DFT results

We ran r2SCAN+rVV10 on Cr1 K1 P2 S5 Se2 (space group C2) and found that its DOS effective mass md* of the conduction band is 5.6 mₑ, its CB effective density of states at 300 K is 3.3e+20 per cm³, its spacing of the two lowest conduction bands in the spin channel of the CBM is 0.07 eV, its hole eff. mass is 3.1 mₑ, its hole density-of-states effective mass is 3.3 mₑ and its effective DOS Nv (T = 300 K) is 1.5e+20 per cm³. We ran DFT (r2SCAN) on F6 Np1 Pb1 (space group Fm-3m) and found that its DOS effective mass md* of the conduction band is 28 mₑ, its CB effective density of states at 300 K is 3.7e+21 per cm³, its spacing of the two lowest conduction bands in the spin channel of the CBM is 0.04 eV, its ΔE from CBM to opposite-spin CBM is 0.24 eV, its hole density-of-states effective mass is 45 mₑ and its effective DOS Nv (T = 300 K) is 7.6e+21 per cm³. We ran r2SCAN+U on CdV2(P2O7)2 (space group P-1) and found that its DOS effective mass md* of the conduction band is 14 mₑ, its CB effective density of states at 300 K is 1.3e+21 per cm³, its spacing of the two lowest conduction bands in the spin channel of the CBM is 0.30 eV, its ΔE from CBM to opposite-spin CBM is 1.06 eV, its hole eff. mass is 5.5 mₑ and its hole density-of-states effective mass is 2.8 mₑ. We ran DFT (r2SCAN) on Eu1 Sc2 Se4 (space group Pnma) and found that its DOS effective mass md* of the conduction band is 0.95 mₑ, its CB effective density of states at 300 K is 2.3e+19 per cm³, its spacing of the two lowest conduction bands in the spin channel of the CBM is 0.08 eV, its hole density-of-states effective mass is 39 mₑ, its effective DOS Nv (T = 300 K) is 6.2e+21 per cm³ and its VB1–VB2 splitting in the spin channel of the VBM is 0.00 eV. We ran r2SCAN+rVV10 on K2PuS3 (space group C2/m) and found that its DOS effective mass md* of the conduction band is 8.2 mₑ, its CB effective density of states at 300 K is 5.9e+20 per cm³, its spacing of the two lowest conduction bands in the spin channel of the CBM is 0.03 eV, its ΔE from CBM to opposite-spin CBM is 1.32 eV, its hole eff. mass is 3.9 mₑ and its hole density-of-states effective mass is 3.0 mₑ. When K4 La1 Se8 Tb3 (space group R-3m) is calculated with r2SCAN+rVV10, the DOS effective mass md* of the conduction band is 1.1 mₑ, the CB effective density of states at 300 K is 2.8e+19 per cm³, the E_CB2 − E_CB1 is 0.00 eV, the hole eff. mass is 0.78 mₑ, the hole density-of-states effective mass is 1.5 mₑ and the effective DOS Nv (T = 300 K) is 4.6e+19 per cm³. When C17H17NO5 (space group P-1) is calculated with r2SCAN+rVV10, the DOS effective mass md* of the conduction band is 5.6 mₑ, the CB effective density of states at 300 K is 3.3e+20 per cm³, the E_CB2 − E_CB1 is 0.23 eV, the hole density-of-states effective mass is 15 mₑ, the effective DOS Nv (T = 300 K) is 1.4e+21 per cm³ and the splitting of the top two valence bands is 0.00 eV. We ran DFT (r2SCAN) on Fr2TeO2F4 (space group C2/m) and found that its DOS effective mass md* of the conduction band is 0.67 mₑ, its CB effective density of states at 300 K is 1.4e+19 per cm³, its E_CB2 − E_CB1 is 3.01 eV, its hole eff. mass is 5.1 mₑ, its hole density-of-states effective mass is 8.5 mₑ and its effective DOS Nv (T = 300 K) is 6.2e+20 per cm³. When LaAuS2 (space group Pc) is calculated with r2SCAN+rVV10, the DOS effective mass md* of the conduction band is 0.58 mₑ, the CB effective density of states at 300 K is 1.1e+19 per cm³, the E_CB2 − E_CB1 is 0.69 eV, the hole eff. mass is 1.1 mₑ, the hole density-of-states effective mass is 1.1 mₑ and the effective DOS Nv (T = 300 K) is 2.9e+19 per cm³. We ran DFT (r2SCAN) on Hg1 K2 Np3 O12 (space group C2/m) and found that its DOS effective mass md* of the conduction band is 19 mₑ, its CB effective density of states at 300 K is 2.1e+21 per cm³, its spacing of the two lowest conduction bands in the spin channel of the CBM is 0.01 eV, its ΔE from CBM to opposite-spin CBM is 0.02 eV, its hole density-of-states effective mass is 19 mₑ and its effective DOS Nv (T = 300 K) is 2.1e+21 per cm³. When As3 F1 O12 Sr5 (space group P63/m) is calculated with DFT (r2SCAN), the DOS effective mass md* of the conduction band is 0.47 mₑ, the CB effective density of states at 300 K is 8e+18 per cm³, the E_CB2 − E_CB1 is 1.49 eV, the hole eff. mass is 14 mₑ, the hole density-of-states effective mass is 12 mₑ and the effective DOS Nv (T = 300 K) is 1.1e+21 per cm³. When C16H15FN2Pd (space group C2/c) is calculated with r2SCAN+rVV10, the DOS effective mass md* of the conduction band is 10 mₑ, the CB effective density of states at 300 K is 8.4e+20 per cm³, the E_CB2 − E_CB1 is 0.00 eV, the hole eff. mass is 13 mₑ, the hole density-of-states effective mass is 12 mₑ and the effective DOS Nv (T = 300 K) is 1.1e+21 per cm³. When magnesium gallium selenide (space group I-42m) is calculated with r2SCAN+rVV10, the DOS effective mass md* of the conduction band is 0.17 mₑ, the CB effective density of states at 300 K is 1.8e+18 per cm³, the E_CB2 − E_CB1 is 1.13 eV, the hole eff. mass is 0.77 mₑ, the hole density-of-states effective mass is 4.0 mₑ and the effective DOS Nv (T = 300 K) is 2e+20 per cm³. We ran DFT (r2SCAN) on F8 La1 Na2 Y1 (space group I-4m2) and found that its DOS effective mass md* of the conduction band is 20 mₑ, its CB effective density of states at 300 K is 2.3e+21 per cm³, its E_CB2 − E_CB1 is 0.00 eV, its hole eff. mass is 3.7 mₑ, its hole density-of-states effective mass is 3.5 mₑ and its effective DOS Nv (T = 300 K) is 1.6e+20 per cm³. When C12H16O5 (space group P-1) is calculated with r2SCAN+rVV10, the DOS effective mass md* of the conduction band is 5.4 mₑ, the CB effective density of states at 300 K is 3.1e+20 per cm³, the E_CB2 − E_CB1 is 0.00 eV, the hole eff. mass is 2.6 mₑ, the hole density-of-states effective mass is 5.4 mₑ and the effective DOS Nv (T = 300 K) is 3.2e+20 per cm³. We ran r2SCAN+rVV10 on C16H26NiO2S4 (space group P-1) and found that its DOS effective mass md* of the conduction band is 11 mₑ, its CB effective density of states at 300 K is 8.9e+20 per cm³, its E_CB2 − E_CB1 is 0.16 eV, its hole density-of-states effective mass is 20 mₑ, its effective DOS Nv (T = 300 K) is 2.2e+21 per cm³ and its splitting of the top two valence bands is 0.13 eV.